Calculated properties

Pb₂TiO(AsO₄)₂ [P2₁/c, no. 14] by DFT-r2SCAN => conduction-band density-of-states effective mass 4.0 mₑ, effective conduction band density of states (300 K) 2e+20 cm^-3, energy separation to the next conduction band 0.00 eV, effective hole mass 2.8 mₑ, DOS effective mass m*_DOS (holes) 4.3 mₑ, hole effective density of states (Nv) at 300 K 2.3e+20 cm^-3
Zn₂SiO₄ phase II, point defect Nᵢ by r2SCAN, against HSE06's band edges => donor ionization energy 2.76 eV, energy of the defect's acceptor level (E_VBM = 0) 3.45 eV, depth of the deepest CTL from the closest band edge 1.98 eV
In₀.₁₁₁Ga₀.₈₈₉Sb [F4̄3m, no. 216], random substitutional alloy by r2SCAN+rVV10 => V/N 29.1 Å3/atom
La₆Zn₅Ge [Cmmm, no. 65] by DFT-r2SCAN => R(450 nm) 55 %, R(550 nm) 60 %, R(633 nm) 61 %, R(650 nm) 61 %